Computed values

According to r2SCAN, In2 N6 Sc3 Y1 (space group Amm2) (under biaxial strain of -3.6% in the (001) plane) has an a of 4.478 Å, a lattice parameter b of 4.478 Å, a unit-cell parameter c of 14.39 Å, a mass density of 6.185 g/cm³, an average nearest-neighbor distance of 2.234 Å and a d_min(In–first shell) of 2.239 Å.

According to r2SCAN, interstitial hydrogen diffusion in tetragonal tin monoxide (1+ charge state) has a barrier to migration along the (0 0 1) plane of 0.40 eV and an E_m (3D, upper bound) of 0.84 eV.

According to TASK, C16F8I2 (space group P21/c) (at 6 GPa) has a calculated electronic band gap of 2.30 eV.

According to r2SCAN, Ga3 Sn1 Zn2 (space group Cmcm) (remark: elastically unstable) has a C11 of 75.7 GPa, a C12 of 51.3 GPa, a C13 of 56.2 GPa, a C22 of 74.6 GPa, a C23 of 58.5 GPa and a C33 of 65.0 GPa.

At the r2SCAN+rVV10 with the gap of HSE06, with independent particles level, Ba5Bi3O (space group I4/mcm) shows a k_film(248 nm) of 1.81 and a film refractive index at 248 nm of 1.72.

At the r2SCAN level, Rh3P2 (space group P-4m2) (remark: metallic, and in good metals electrons carry most of the heat) shows a bulk/shear modulus ratio of 3.38, a longitudinal sound velocity v_L of 5.91 km/s, a shear-wave speed c_s of 2.72 km/s, an average sound speed v_avg of 3.07 km/s, a Θ_D of 380 K and a minimum lattice thermal conductivity κ_min of 1.1 W/m·K.

At the r2SCAN+rVV10 level, In1 Rb3 S6 Y2 (space group C2/m) shows a mean Bader atomic volume of rubidium of 26.9 Å³, a mean Bader atomic volume of yttrium of 14.6 Å³, a mean Bader atomic volume of indium of 15.8 Å³ and a mean Bader atomic volume of sulfur of 31.9 Å³.

At the r2SCAN+U level, Al3 Cr1 O6 (space group Pc) shows a critical temperature for antiferromagnetic order of 11 K, a mean-field transition temperature T_MF of 33 K, a Θ_CW of 26 K, an energy span of the magnon dispersion of 11 meV, a highest magnon speed of 0.86 km/s and a velocity of the slowest spin waves of 0.10 km/s.

According to r2SCAN+U, NiV2O5 (space group C2/c) has a mass density of 4.94 g/cm³ and a formation energy with respect to competing phases of 7 meV atom⁻¹.

According to r2SCAN+rVV10, CsInNpSe3 (space group P21/m) has a magnetic polarization J of 0.21 T and a spin polarisation P(E_F) of 83 %.

At the r2SCAN level, Nb1 Pd1 Sn1 (space group P63/mmc) shows a plasma frequency ω_p of 3.03 eV, an rms band velocity at the Fermi level of 2.77 ×10⁵ m/s, a product of resistivity and mean free path of 16.7 ×10⁻¹⁶ Ω m², an ω_p,min of 2.80 eV, a largest intraband plasma frequency of 3.46 eV and a ρλ along the most favorable axis of 13.5 ×10⁻¹⁶ Ω m².

At the r2SCAN+rVV10 level, Br6 K2 Rb3 Tl1 (space group C2/m) shows a C11 of 40.4 GPa, a C12 of 5.0 GPa, a C13 of 6.5 GPa, a C22 of 27.5 GPa, a C23 of 19.4 GPa and a C33 of 26.4 GPa.

According to r2SCAN+rVV10, Be4 Mg1 Se5 (space group I-4) has a volume per atom of 18.6 Å^3/atom.

At the r2SCAN level, VCrP2 (space group Pmc21) shows a (ρλ)_max (worst transport axis) of 284 ×10⁻¹⁶ Ω m².

According to r2SCAN with HSE06 band edges, O vacancy in Sr2YTaO6 (space group P21/c) (site 4e at 0.18 0.02 0.27) (remark: further charges may be stable) has a 300 K emission peak width (FWHM) for capture of a VBM hole by the +1 charge state of 0.65 eV.

At the HSE06+D3 level, BiSb (bismuth antimonide) (space group R3m) shows a magnetic moment of 0.00 μ_B/atom.

At the HSE06 level, a substitutional chlorine impurity at the oxygen site in amorphous O0.6667Hf0.1667Si0.1667 (mean of the individual site values) (remark: this method missed its lab check; a learned potential made the glass) shows a vertical transition level (0 → +1) relative to the valence band maximum of 3.01 eV and a vertical defect level below E_c, charge state 0 to +1 of 2.92 eV.

According to r2SCAN, Ca2Ir3CuGe4 (space group P-4m2) has an imaginary dielectric function ε_2 (interband only) at 0.5 eV of 82, an imaginary dielectric function ε_2 (interband only) at 0.75 eV of 57, an imaginary dielectric function ε_2 (interband only) at 1 eV of 45, an imaginary dielectric function ε_2 (interband only) at 1.25 eV of 36, an imaginary dielectric function ε_2 (interband only) at 1.5 eV of 24 and an imaginary dielectric function ε_2 (interband only) at 2 eV of 9.1.

According to r2SCAN, Ir4 Si1 Sn3 (space group Pm) has a DOS at E_F of 0.37 per eV per atom.

At the r2SCAN+U+rVV10 level, In2GaCrCl6 (space group R-3) shows a ΔE_hull of 78 meV atom⁻¹ and a mass density of 3.61 g/cm³.

At the r2SCAN+rVV10 level, amorphous S76Sb24 (remark: a learned potential made the glass) shows a harmonic heat capacity at 100 K of 0.270 J/(g K), a harmonic heat capacity at 150 K of 0.339 J/(g K), a harmonic heat capacity at 200 K of 0.381 J/(g K), a harmonic heat capacity at 250 K of 0.406 J/(g K), a harmonic heat capacity at 300 K of 0.421 J/(g K) and a harmonic heat capacity at 400 K of 0.439 J/(g K).

At the r2SCAN level, Ag1 Sr2 (space group C2/m) shows a CIELAB lightness L* of 84, a CIE a* of 1, a CIELAB b* of 4 and a C* (CIELAB color) of 4.

At the r2SCAN+rVV10 level, BiCl3 (bismuth chloride) (space group Pnma) shows a principal EFG component V_zz at the Bi site of -21.4 ×10²¹ V/m², a Bi-site field-gradient asymmetry parameter of 0.77, a Bi quadrupolar coupling magnitude of 218 MHz and a highest zero-field quadrupole resonance frequency of the Bi nuclei of 34.6 MHz.

According to r2SCAN+U+rVV10, Cl6 In1 Rb1 V1 (space group P-31c) has a largest on-site spin moment (sphere-integrated) of 2.47 Bohr magnetons.